Simulation summary

Within r²SCAN+U+rVV10, FrMoBr6 [C2/c, No. 15] is found to have a valence-band effective DOS at room temperature of 5.4e+19 per cm³, a ΔE to next VB (same spin) of 0.07 eV and an energy separation between the spin-up and spin-down valence-band maxima of 0.27 eV.

Within r2SCAN meta-GGA, NaPa2WO8 [Cmmm, No. 65] is found to have a valence-band effective DOS at room temperature of 7.2e+20 per cm³, a ΔE to next VB (same spin) of 2.82 eV and an energy separation between the spin-up and spin-down valence-band maxima of 2.91 eV.